With r2SCAN, we obtain for orthorhombic CGeTi3 (Cmcm, orthorhombic) a magnetic moment of 0.00 μB per formula unit.

With HSE06, we obtain for monoclinic Be2MgO8P2 (C2, monoclinic) a magnetic moment of 0.00 μB per formula unit.

With r2SCAN, we obtain for orthorhombic Ag2S (P212121, orthorhombic) a magnetic moment of 0.00 μB per formula unit.

Calculations on monoclinic S2Sb2Te (C2/m, monoclinic) with r2SCAN+rVV10 yield a magnetic moment of 0.00 μB per formula unit.

With r2SCAN+rVV10, we obtain for trigonal Ba2Cu11Li4 (P-3m1, trigonal) a magnetic moment of 0.00 μB per formula unit.

With r2SCAN, we obtain for triclinic O13Sr5Ti5 (P-1, triclinic) a magnetic moment of 4.00 μB per formula unit.

Calculations on FeBSe3 (Pmn21) with r2SCAN+rVV10 yield a magnetic moment of 0.00 μB per formula unit.

With r2SCAN, we obtain for rhombohedral Mg5Pb (R3, rhombohedral) a magnetic moment of 0.00 μB per formula unit.

Calculations on tetragonal S5Sn4 (I4/m, tetragonal) with r2SCAN+rVV10 yield a magnetic moment of 0.00 μB per formula unit.

With PBEsol, we obtain for orthorhombic AlFe2Sc2 (Immm, orthorhombic) (remark: other calculations of this phase find no net moment) a magnetic moment of 0.99 μB per formula unit.

Calculations on sinoite (N2OSi2) with r2SCAN+rVV10 yield a magnetic moment of 0.00 μB per formula unit.

Calculations on rhombohedral La8O28Tc3Ti5 (R-3m, rhombohedral) with r2SCAN+U yield a magnetic moment of 0.00 μB per formula unit.

Calculations on rhombohedral Cs3KO2 (R-3m, rhombohedral) with HSE06 yield a magnetic moment of 0.00 μB per formula unit.

Calculations on monoclinic BC4Ca4Co3 (C2/m, monoclinic) with PBE (remark: another spin order may be lower) yield a magnetic moment of 2.00 μB per formula unit.

Calculations on tetragonal Al3CaFe2 (P4/mmm, tetragonal) with LDA (remark: doubtful: it relaxed to a cell whose proportions differ from the given one's by over 8%; another spin order may be lower) yield a magnetic moment of 0.97 μB per formula unit.

Calculations on triclinic K3Na3Ni4O8 (P1, triclinic) with r2SCAN (remark: the magnetic order is undecided) yield a magnetic moment of 2.00 μB per formula unit.